First-principles data

Q: What does r²SCAN give for Ni3SiY [P4mm]?
A: The optical dielectric constant (real part, 633 nm) is -8.3 and the ε2 at 633 nm is 20.

Q: What does r²SCAN+rVV10 give for BCl18Rb4Zr6 [C2/m]?
A: The principal EFG component Vzz at the Rb site is -2.93 ×10²¹ V/m², the (Vxx − Vyy)/Vzz at the Rb site is 0.66, the magnitude of the Rb quadrupole coupling constant is 9.45 MHz, the Rb NQR frequency ν_NQR (highest line) is 5.06 MHz, the principal EFG component Vzz at the B site is -0.035 ×10²¹ V/m² and the (Vxx − Vyy)/Vzz at the B site is 0.78.

Task: estimate the HSE result for the complex formed by a carbon vacancy and an aluminum-on-silicon substitution (VC–AlSi) in 4H-CSi.
Answer: transition level ε(+/0) measured from the VBM 1.99 eV, transition level ε(+/0) measured down from the CBM 1.16 eV, transition level ε(0/-) measured from the VBM 2.42 eV, transition level ε(0/-) measured down from the CBM 0.72 eV, transition level ε(-/2-) measured from the VBM 3.06 eV and transition level ε(-/2-) measured down from the CBM 0.08 eV

Task: estimate the HSE result for the complex formed by an antimony-on-germanium substitution and an arsenic-on-germanium substitution (SbGe–AsGe) in argutite (GeO2).
Answer: magnetic moment (q = +2) 0 Bohr magnetons and magnetic moment (q = 0) 0 Bohr magnetons